Calculations on Li3La2AlSn4 in P-4m2 with r²SCAN yield an unscreened Drude plasma frequency ħω_p of 2.43 eV, a minimum Drude plasma frequency over polarization directions of 1.03 eV, a lowest plasmon excitation energy of 12.84 eV, a total solar absorptance of an opaque surface of 48 %, a fraction of daylight transmitted by a 10-nm-thick film of 21 % and a width of the photon-energy range with hyperbolic dispersion of 0.25 eV. With r²SCAN, we obtain for Ni5ZnGa2 in Cmmm an unscreened Drude plasma frequency ħω_p of 3.19 eV, a minimum Drude plasma frequency over polarization directions of 2.65 eV, a lowest plasmon excitation energy of 17.06 eV, a plasmonic quality factor −ε_1/ε_2 at 633 nm of 0.61, a total solar absorptance of an opaque surface of 36 % and a fraction of daylight transmitted by a 10-nm-thick film of 28 %. Calculations on Ti4AuSiC2 in P-6m2 with r²SCAN yield an unscreened Drude plasma frequency ħω_p of 2.94 eV, a minimum Drude plasma frequency over polarization directions of 2.48 eV, a lowest plasmon excitation energy of 15.47 eV, a total solar absorptance of an opaque surface of 44 %, a fraction of daylight transmitted by a 10-nm-thick film of 24 % and a width of the photon-energy range with hyperbolic dispersion of 0.00 eV. With r²SCAN, we obtain for Na2NiH5 in P4/mmm an unscreened Drude plasma frequency ħω_p of 3.84 eV, a minimum Drude plasma frequency over polarization directions of 1.97 eV, a lowest plasmon excitation energy of 3.90 eV, an onset of interband transitions of 6.55 eV, an extent of the optically clear region above the plasmon energy of 2.65 eV and a plasmonic quality factor −ε_1/ε_2 at 633 nm of 1.9. With r²SCAN, we obtain for SrMgAu2Al in I-4m2 an unscreened Drude plasma frequency ħω_p of 5.48 eV, a minimum Drude plasma frequency over polarization directions of 4.50 eV, a lowest plasmon excitation energy of 8.66 eV, a plasmonic quality factor −ε_1/ε_2 at 633 nm of 1.6, a total solar absorptance of an opaque surface of 27 % and a fraction of daylight transmitted by a 10-nm-thick film of 36 %. With r²SCAN, we obtain for SrAuSi3 in I4mm an unscreened Drude plasma frequency ħω_p of 5.13 eV, a minimum Drude plasma frequency over polarization directions of 2.56 eV, a lowest plasmon excitation energy of 15.23 eV, a total solar absorptance of an opaque surface of 44 %, a fraction of daylight transmitted by a 10-nm-thick film of 20 % and a width of the photon-energy range with hyperbolic dispersion of 0.07 eV. Calculations on Ti2O in Cmcm with r²SCAN yield an unscreened Drude plasma frequency ħω_p of 3.11 eV, a minimum Drude plasma frequency over polarization directions of 2.12 eV, a lowest plasmon excitation energy of 15.22 eV, a plasmonic quality factor −ε_1/ε_2 at 633 nm of 0.02, a total solar absorptance of an opaque surface of 43 % and a fraction of daylight transmitted by a 10-nm-thick film of 23 %. Calculations on Ca2RhPtZn in Imm2 with r²SCAN yield an unscreened Drude plasma frequency ħω_p of 4.45 eV, a minimum Drude plasma frequency over polarization directions of 3.62 eV, a lowest plasmon excitation energy of 10.77 eV, a plasmonic quality factor −ε_1/ε_2 at 633 nm of 0.04, a total solar absorptance of an opaque surface of 47 % and a fraction of daylight transmitted by a 10-nm-thick film of 35 %. Calculations on Hf2Fe3Co in R-3m with r²SCAN yield an unscreened Drude plasma frequency ħω_p of 3.85 eV, a lowest plasmon excitation energy of 18.11 eV, a total solar absorptance of an opaque surface of 41 %, a fraction of daylight transmitted by a 10-nm-thick film of 16 %, a width of the photon-energy range with hyperbolic dispersion of 0.00 eV and an absorptive part ε_2 of the interband dielectric function averaged from 800 to 2500 nm of 34. Calculations on Sc3Ni4As4 in Immm with r²SCAN yield an unscreened Drude plasma frequency ħω_p of 2.70 eV, a minimum Drude plasma frequency over polarization directions of 2.03 eV, a lowest plasmon excitation energy of 18.71 eV, a total solar absorptance of an opaque surface of 50 %, a fraction of daylight transmitted by a 10-nm-thick film of 26 % and a width of the photon-energy range with hyperbolic dispersion of 0.00 eV. Calculations on GaSn4 in C2/m with r²SCAN yield an unscreened Drude plasma frequency ħω_p of 7.22 eV, a minimum Drude plasma frequency over polarization directions of 6.32 eV, a lowest plasmon excitation energy of 13.42 eV, a plasmonic quality factor −ε_1/ε_2 at 633 nm of 1.9, a total solar absorptance of an opaque surface of 13 % and a fraction of daylight transmitted by a 10-nm-thick film of 11 %. Calculations on PuOs3B2 in P6/mmm with r²SCAN yield an unscreened Drude plasma frequency ħω_p of 3.42 eV, a minimum Drude plasma frequency over polarization directions of 3.05 eV, a lowest plasmon excitation energy of 17.01 eV, a plasmonic quality factor −ε_1/ε_2 at 633 nm of 0.14, a total solar absorptance of an opaque surface of 43 % and a fraction of daylight transmitted by a 10-nm-thick film of 32 %. Calculations on AgInGa6 in Pmm2 with r²SCAN yield an unscreened Drude plasma frequency ħω_p of 7.73 eV, a minimum Drude plasma frequency over polarization directions of 6.50 eV, a lowest plasmon excitation energy of 12.57 eV, a plasmonic quality factor −ε_1/ε_2 at 633 nm of 0.93, a total solar absorptance of an opaque surface of 17 % and a fraction of daylight transmitted by a 10-nm-thick film of 9 %. With r²SCAN, we obtain for Nb4Al in Fmmm an unscreened Drude plasma frequency ħω_p of 6.09 eV, a minimum Drude plasma frequency over polarization directions of 3.84 eV, a lowest plasmon excitation energy of 20.37 eV, a plasmonic quality factor −ε_1/ε_2 at 633 nm of 0.20, a total solar absorptance of an opaque surface of 33 % and a fraction of daylight transmitted by a 10-nm-thick film of 19 %. With r²SCAN, we obtain for Zr8Sn2Sb in C2/m an unscreened Drude plasma frequency ħω_p of 2.55 eV, a minimum Drude plasma frequency over polarization directions of 2.10 eV, a lowest plasmon excitation energy of 16.56 eV, a plasmonic quality factor −ε_1/ε_2 at 633 nm of 0.04, a total solar absorptance of an opaque surface of 43 % and a fraction of daylight transmitted by a 10-nm-thick film of 22 %. With r²SCAN, we obtain for Fe6RhIr in P4/mmm an unscreened Drude plasma frequency ħω_p of 5.27 eV, a total solar absorptance of an opaque surface of 39 %, a fraction of daylight transmitted by a 10-nm-thick film of 20 %, a width of the photon-energy range with hyperbolic dispersion of 0.00 eV and an absorptive part ε_2 of the interband dielectric function averaged from 800 to 2500 nm of 37.